DFT results

With DFT-PBEsol, we obtain for cubic NaBaCoH<sub>6</sub> [F-43m] a mean electron mass of 0.93 electron masses.
With DFT-r2SCAN, we obtain for BaNdInO4 [P21/c] a mean electron mass of 0.37 electron masses.
Calculations on monoclinic C<sub>6</sub>H<sub>10</sub>N<sub>4</sub> [P2<sub>1</sub>/c] with r2SCAN+rVV10 yield a mean electron mass of 2.00 electron masses.
With rVV10, we obtain for a sheet of AgCrP2S6 [P2/c] (2 layers) (remark: not the ground state) a mean electron mass of 1.36 electron masses.
With DFT-r2SCAN, we obtain for rhombohedral Li<sub>2</sub>ScGaCl<sub>6</sub> [R3] a mean electron mass of 6.60 electron masses.
Calculations on triclinic C<sub>12</sub>H<sub>10</sub>ClNO<sub>2</sub>Ru [P-1] with r2SCAN+rVV10 yield a mean electron mass of 5.60 electron masses.
With DFT-r2SCAN, we obtain for Ca2Bi2O2Se3 [C2/m] a mean electron mass of 0.39 electron masses.
With DFT-r2SCAN, we obtain for tetragonal TiGeO<sub>4</sub> [I-4m2] a mean electron mass of 1.20 electron masses.
With DFT (LDA), we obtain for monoclinic Sc<sub>2</sub>BiSbTe<sub>6</sub> [Pm] (remark: doubtful) a mean electron mass of 0.87 electron masses.
With r2SCAN+rVV10, we obtain for monoclinic CsCl<sub>5</sub> [C2/m] a mean electron mass of 0.63 electron masses.
With r2SCAN+rVV10, we obtain for monoclinic KUSe<sub>3</sub>S [P2<sub>1</sub>/m] a mean electron mass of 30.00 electron masses.
Calculations on rhombohedral SrAg<sub>2</sub>HgBr<sub>6</sub> [R3] with r2SCAN+rVV10 yield a mean electron mass of 0.39 electron masses.
Calculations on cubic NaSrZnBi [F-43m] with HSEsol yield a mean electron mass of 0.20 electron masses.
With r2SCAN+rVV10, we obtain for monoclinic K<sub>3</sub>AlSe<sub>3</sub> [P2<sub>1</sub>/c] a mean electron mass of 0.30 electron masses.
Calculations on Ba2BiRuO6 [Fm-3m] with DFT-r2SCAN yield a mean electron mass of 3.00 electron masses.
With mBJ, we obtain for orthorhombic SnGeSi<sub>8</sub> [Imm2] a mean electron mass of 0.30 electron masses.
Calculations on orthorhombic Ba<sub>2</sub>ScInS<sub>5</sub> [Cmc2<sub>1</sub>] with r2SCAN+rVV10 yield a mean electron mass of 0.62 electron masses.
With DFT-r2SCAN, we obtain for monoclinic Ag<sub>2</sub>Pd(NO<sub>2</sub>)<sub>4</sub> [P2<sub>1</sub>/c] a mean electron mass of 5.90 electron masses.
Calculations on Na2SbB3O8 [P21/c] with DFT-r2SCAN yield a mean electron mass of 0.68 electron masses.
With DFT-PBEsol, we obtain for monoclinic Ba<sub>2</sub>GeSe<sub>4</sub> [P2<sub>1</sub>/m] a mean electron mass of 0.33 electron masses.
With r2SCAN+rVV10, we obtain for Cs2PrSmSe4 [P2/m] a mean electron mass of 0.50 electron masses.
Calculations on orthorhombic manganese(II) sulfate [Pmn2<sub>1</sub>] with r2SCAN+U yield a mean electron mass of 0.56 electron masses.
With r2SCAN+rVV10, we obtain for monoclinic RbTl<sub>2</sub>TaBr<sub>8</sub> [P2/m] a mean electron mass of 2.20 electron masses.
Calculations on triclinic SbOF<sub>3</sub> [P-1] with r2SCAN+rVV10 yield a mean electron mass of 0.71 electron masses.